Simulation summary

[r2SCAN meta-GGA] CeOs2B2 [Fddd, #70]: elastic constant C44 = 36.2 GPa, elastic constant C55 = 77.2 GPa, elastic constant C66 = 54.9 GPa
[r2SCAN meta-GGA] NaPrO2 [I41/amd, #141]: volume = 15.9 Å3/atom
[r2SCAN+rVV10] LiNi2Cu3 [P4mm]: bulk modulus = 140 GPa
[r2SCAN meta-GGA] La2GdMg3Ir2Pd [Amm2, #38]: magnetization M = 0.82 μB per atom
[r2SCAN meta-GGA] BaMgZn2Ga [Imm2, #44]: maximum ρλ over the transport axes = 17.0 ×10⁻¹⁶ Ω m²
[r2SCAN+rVV10] La2InSe [Cmcm, #63] (remark: metallic, and in good metals electrons carry most of the heat): ratio of bulk to shear moduli (K/G) = 2.17, longitudinal wave velocity = 3.92 km s⁻¹, vt = 2.09 km s⁻¹, vm = 2.34 km s⁻¹, Debye characteristic temperature = 223 K, minimal lattice thermal conductivity (k_min) = 0.46 W/m·K
[r2SCAN+rVV10] VSe4 [C2/c], (11-1) surface, ending in 2 Se over Se: mean in-plane tensile surface stress = 0.0 N/m
[r2SCAN meta-GGA] 2H-SiC [P63mc]: hole Fröhlich polaron binding energy = 69 meV, large-polaron binding energy for electrons = 40 meV
[r2SCAN+U] Fe-cordierite (Fe2Al4Si5O18): Si–O nearest-neighbor distance = 1.58 Å, Al–O nearest-neighbor distance = 1.71 Å, Fe–O nearest-neighbor distance = 2.14 Å
[r2SCAN+rVV10] PdSiSe3 [C2/m, #12], temperature: 600 K: median speed of heat-carrying phonons along the highest-κ direction = 2.2 km s⁻¹, median lifetime of heat-carrying phonons along the direction of highest thermal conductivity = 7.5 ps
[r2SCAN meta-GGA] Hf3TiO8(10-2) [P-1, #2], outermost layer 5 O, subsurface Hf2O, from the bulk band edges: surface IP = 6.48 eV
[PET-OMat-S (machine-learned potential)] Co6In2SnSb [P-6m2, #187]: bulk modulus = 121 GPa